First-principles data

* PdNiGeSi (space group No. 6): SevenNet-0 (machine-learned potential) cell volume 114.8 Å³, number of atoms in the cell 8, volume per atom 14.35 Å³
* Sn2Ge2Se3Te (space group No. 6): rev-vdW-DF2 cell volume 215.3 Å³, number of formula units Z 1, volume per atom 26.91 Å³